DFT results

triclinic CrLi₄O₁₂Te₂V in P1, #1
functional: DFT (r2SCAN)
calculated band gap: 0.4 eV

monoclinic BaO₂ in C2/c, #15
functional: hybrid DFT (HSE06)
calculated band gap: 5.0 eV

orthorhombic AlAsO₄ in Cmmm, #65
functional: hybrid DFT (HSE06)
calculated band gap: 3.6 eV

orthorhombic Pb₄SSe₃ in Pmmm, #47
functional: WC
calculated band gap: 0.2 eV

rhombohedral CoNiO₂ in R3̄m, #166
functional: hybrid DFT (HSE06)
calculated band gap: 3.6 eV

Ra2OsO6 in Fm-3m
functional: hybrid DFT (HSE06)
calculated band gap: 2.3 eV

orthorhombic I₂O₆Pd in Pbca, #61
functional: hybrid DFT (HSE06)
calculated band gap: 2.9 eV

monoclinic CsInO₄RbSc in P2/m, #10
functional: mTASK
calculated band gap: 4.5 eV

BC8 Si, +3.6% shear strain between [001] and [110]
functional: hybrid DFT (HSE06)
calculated band gap: 0.2 eV
experiment: unstrained Si (BC8, Ia-3): band gap = 0.03 eV (direct)

Cu2ZnIn2S5 in Cm
functional: hybrid DFT (HSE06)
calculated band gap: 1.2 eV

monoclinic Ag₂Ga₂STe₃ in C2, #5
functional: DD-RSH-CAM with spin-orbit coupling
calculated band gap: 1.5 eV

tetragonal AuGeLaZn₂ in I4mm, #107
functional: DFT (r2SCAN)
calculated band gap: 0.0 eV